{"formula": "monoclinic Sn2Y3La2", "sg": "C2/m", "xc": "r2SCAN", "energy above the hull (EAH) [meV atom⁻¹]": 45, "cohesive energy per atom [eV/atom]": 4.44, "electronic DOS g(EF) [per eV per atom]": 0.54, "bare electronic specific heat coefficient γ [mJ/(mol K²)]": 8.82, "density ρ [g/cm³]": 5.58, "DFT+SOC formation energy [eV/atom]": -0.619}
{"formula": "orthorhombic Ru4CrHf5", "sg": "Pmma", "xc": "r2SCAN", "energy above the hull (EAH) [meV atom⁻¹]": 28, "cohesive energy per atom [eV/atom]": 6.71, "electronic DOS g(EF) [per eV per atom]": 0.27, "bare electronic specific heat coefficient γ [mJ/(mol K²)]": 6.4, "density ρ [g/cm³]": 13.23, "DFT+SOC formation energy [eV/atom]": -0.673}
{"formula": "tetragonal NiPtSi", "sg": "P4/nmm", "xc": "PBEsol+DMFT", "linear specific heat coefficient γ [mJ/(mol K²)]": 0.777}
{"formula": "orthorhombic FeCa2B10", "sg": "Pbam", "xc": "r2SCAN", "energy above the hull (EAH) [meV atom⁻¹]": 44, "cohesive energy per atom [eV/atom]": 5.84, "electronic DOS g(EF) [per eV per atom]": 0.03, "bare electronic specific heat coefficient γ [mJ/(mol K²)]": 0.9, "density ρ [g/cm³]": 3.07}
{"formula": "Ba2CaPt9", "sg": "R-3m", "xc": "r2SCAN", "energy above the hull (EAH) [meV atom⁻¹]": 61, "cohesive energy per atom [eV/atom]": 5.47, "electronic DOS g(EF) [per eV per atom]": 0.61, "bare electronic specific heat coefficient γ [mJ/(mol K²)]": 17.4, "density ρ [g/cm³]": 14.5, "DFT+SOC formation energy [eV/atom]": -0.662}
{"formula": "hexagonal BiTiSe2 (11-20)", "sg": "P-6m2", "case": "3.5 Å film", "xc": "PBEsol+DMFT", "linear specific heat coefficient γ [mJ/(mol K²)]": 13.564}
{"formula": "tetragonal MnVSrP2", "sg": "I-4m2", "xc": "r2SCAN", "energy above the hull (EAH) [meV atom⁻¹]": 32, "cohesive energy per atom [eV/atom]": 4.29, "electronic DOS g(EF) [per eV per atom]": 0.30, "bare electronic specific heat coefficient γ [mJ/(mol K²)]": 3.50, "density ρ [g/cm³]": 4.40}
{"formula": "monoclinic V2CuSe4", "sg": "Pm", "xc": "r2SCAN", "energy above the hull (EAH) [meV atom⁻¹]": 50, "cohesive energy per atom [eV/atom]": 4.11, "electronic DOS g(EF) [per eV per atom]": 0.45, "bare electronic specific heat coefficient γ [mJ/(mol K²)]": 7.42, "density ρ [g/cm³]": 5.65}
{"formula": "orthorhombic GaRu4Hf3", "sg": "Pmmm", "xc": "r2SCAN", "energy above the hull (EAH) [meV atom⁻¹]": 11, "cohesive energy per atom [eV/atom]": 6.65, "electronic DOS g(EF) [per eV per atom]": 0.30, "bare electronic specific heat coefficient γ [mJ/(mol K²)]": 5.60, "density ρ [g/cm³]": 13.09, "DFT+SOC formation energy [eV/atom]": -0.769}
{"formula": "B2CS", "sg": "I-42d", "xc": "PBEsol", "lowest optical phonon frequency at Γ (imaginary shown as negative) [1/cm]": 387.4, "directionally averaged linear coefficient of thermal expansion (CTE) at 300 K [10⁻⁶/K]": 3.161, "linear thermal expansion coefficient perpendicular to the c axis at 300 K [10⁻⁶/K]": 3.576, "linear thermal expansion coefficient parallel to the c axis at 300 K [10⁻⁶/K]": 2.332, "Gruneisen gamma at 300 K": 0.874, "isobaric heat capacity Cp at T = 300 K [J/(mol K)]": 50.56}
{"formula": "rhombohedral Cu2RhSr", "sg": "R3m", "xc": "r2SCAN", "energy above the hull (EAH) [meV atom⁻¹]": 44, "cohesive energy per atom [eV/atom]": 3.89, "electronic DOS g(EF) [per eV per atom]": 0.46, "bare electronic specific heat coefficient γ [mJ/(mol K²)]": 4.36, "density ρ [g/cm³]": 6.50}
{"formula": "rhombohedral Mo2W2V", "sg": "R-3m", "xc": "r2SCAN", "energy above the hull (EAH) [meV atom⁻¹]": 0.0, "cohesive energy per atom [eV/atom]": 6.47, "electronic DOS g(EF) [per eV per atom]": 0.44, "bare electronic specific heat coefficient γ [mJ/(mol K²)]": 5.20, "density ρ [g/cm³]": 13.27, "DFT+SOC formation energy [eV/atom]": -0.084}